Computed values

Formula & Symmetry & Method & Result \\
\hline
silver titanium sulfide (AgTi$_3$S$_6$) & P$\bar{3}$1m & r2SCAN & volume 20 Å3/atom \\
FrCs2Ag3Sb2 & R-3m & BEEF-vdW & bulk modulus B$_0$ 13 GPa \\